{"formula": "Ca2MgPt4Sn3", "sg": "P-4m2", "xc": "r2SCAN", "energy above hull [meV/atom]": 74, "cohesive energy [eV/atom]": 4.67, "states at Fermi level [per eV per atom]": 0.51, "unenhanced Sommerfeld coefficient [mJ/(mol K²)]": 12.0, "density [g/cm³]": 9.45, "formation energy with spin-orbit coupling [eV/atom]": -0.800}
{"formula": "Ba3In2", "sg": "P43212", "xc": "r2SCAN", "energy above hull [meV/atom]": 3, "cohesive energy [eV/atom]": 2.67, "states at Fermi level [per eV per atom]": 0.85, "unenhanced Sommerfeld coefficient [mJ/(mol K²)]": 10.00, "density [g/cm³]": 5.05}
{"formula": "TiRhPtAu", "sg": "I-4m2", "xc": "r2SCAN", "energy above hull [meV/atom]": 58, "cohesive energy [eV/atom]": 5.45, "states at Fermi level [per eV per atom]": 0.49, "unenhanced Sommerfeld coefficient [mJ/(mol K²)]": 4.60, "density [g/cm³]": 14.77, "formation energy with spin-orbit coupling [eV/atom]": -0.652}
{"formula": "Tm15S22", "sg": "C2/m", "xc": "r2SCAN", "energy above hull [meV/atom]": 13, "states at Fermi level [per eV per atom]": 0.06, "unenhanced Sommerfeld coefficient [mJ/(mol K²)]": 5.5, "density [g/cm³]": 6.55}
{"formula": "MoPd5Pt2", "sg": "Pbam", "xc": "r2SCAN", "energy above hull [meV/atom]": 13, "cohesive energy [eV/atom]": 4.83, "states at Fermi level [per eV per atom]": 0.86, "unenhanced Sommerfeld coefficient [mJ/(mol K²)]": 16.16, "density [g/cm³]": 14.13, "formation energy with spin-orbit coupling [eV/atom]": -0.140}
{"formula": "K(NH3)2S", "sg": "C2/c", "xc": "r²SCAN+rVV10", "energy above hull [meV/atom]": 53, "cohesive energy [eV/atom]": 3.23, "states at Fermi level [per eV per atom]": 0.00, "unenhanced Sommerfeld coefficient [mJ/(mol K²)]": 0.0, "density [g/cm³]": 1.55}
{"formula": "Ta2MnCo", "sg": "Fm-3m", "xc": "r2SCAN", "energy above hull [meV/atom]": 46, "cohesive energy [eV/atom]": 6.11, "states at Fermi level [per eV per atom]": 0.31, "unenhanced Sommerfeld coefficient [mJ/(mol K²)]": 2.96, "density [g/cm³]": 13.82, "formation energy with spin-orbit coupling [eV/atom]": -0.154}
{"formula": "FeCo2Al3", "sg": "P4/mmm", "xc": "r2SCAN", "energy above hull [meV/atom]": 12, "cohesive energy [eV/atom]": 4.58, "states at Fermi level [per eV per atom]": 0.22, "unenhanced Sommerfeld coefficient [mJ/(mol K²)]": 3.06, "density [g/cm³]": 5.99}
{"formula": "TiPt2Au", "sg": "P4/mmm", "xc": "r2SCAN", "energy above hull [meV/atom]": 65, "cohesive energy [eV/atom]": 5.56, "states at Fermi level [per eV per atom]": 0.39, "unenhanced Sommerfeld coefficient [mJ/(mol K²)]": 3.64, "density [g/cm³]": 16.53, "formation energy with spin-orbit coupling [eV/atom]": -0.672}
{"formula": "TaWCr4", "sg": "F-43m", "xc": "r2SCAN", "energy above hull [meV/atom]": 207, "cohesive energy [eV/atom]": 4.81, "states at Fermi level [per eV per atom]": 1.28, "unenhanced Sommerfeld coefficient [mJ/(mol K²)]": 18.12, "density [g/cm³]": 11.94, "formation energy with spin-orbit coupling [eV/atom]": 0.167}
{"formula": "Cs2Ag2Cd", "sg": "R-3m", "xc": "r²SCAN+rVV10", "energy above hull [meV/atom]": 31, "cohesive energy [eV/atom]": 1.85, "states at Fermi level [per eV per atom]": 0.47, "unenhanced Sommerfeld coefficient [mJ/(mol K²)]": 5.50, "density [g/cm³]": 4.30}
{"formula": "Nb4Au2CN", "sg": "P-3m1", "xc": "r2SCAN", "energy above hull [meV/atom]": 62, "cohesive energy [eV/atom]": 6.20, "states at Fermi level [per eV per atom]": 0.49, "unenhanced Sommerfeld coefficient [mJ/(mol K²)]": 9.28, "density [g/cm³]": 11.05, "formation energy with spin-orbit coupling [eV/atom]": -0.589}